First-principles data

With r2SCAN+rVV10, we obtain for ZnAlAsSe [R3m, #160] a lattice thermal conductivity along the a axis at 300 K from the Boltzmann transport equation with r2SCAN of 20.42 W/(m K), a κ_ph(300 K) parallel to b from the Peierls–Boltzmann equation at the r²SCAN level of 20.42 W/(m K), a c-axis lattice thermal conductivity at 300 K from the Boltzmann transport equation with r2SCAN of 16.88 W/(m K), a Λ at κ_cum/κ_L = 0.5 (r2SCAN phonon BTE, 300 K) of 91.7 nm, a direction-averaged phonon thermal conductivity of the isotopically pure crystal at 300 K from the Boltzmann transport equation with r2SCAN of 20.15 W/(m K) and a Γ_4ph/Γ_total of heat-carrying phonons at 300 K (r2SCAN, BTE) of 12.6 %. Calculations on thiospinel MnSc₂S₄ with r2SCAN meta-GGA (remark: without scattering by spins) yield a lattice thermal conductivity along the a axis at 300 K from the Boltzmann transport equation with r2SCAN of 8.96 W/(m K), a κ_ph(300 K) parallel to b from the Peierls–Boltzmann equation at the r²SCAN level of 8.96 W/(m K), a c-axis lattice thermal conductivity at 300 K from the Boltzmann transport equation with r2SCAN of 8.96 W/(m K), a direction-averaged phonon thermal conductivity of the isotopically pure crystal at 300 K from the Boltzmann transport equation with r2SCAN of 8.99 W/(m K) and a κ_L along the highest-κ direction at 300 K (r2SCAN, BTE) of 8.96 W/(m K).